Simulation summary

According to phonons at Γ and the response to a field (r2SCAN), half-Heusler LuPdSb (temperature: 300, bands: hse06, carriers: holes, doping: 19) has a static dielectric constant used in AMSET of 19.0 and a polar phonon effective energy ħω_eff of 19 meV.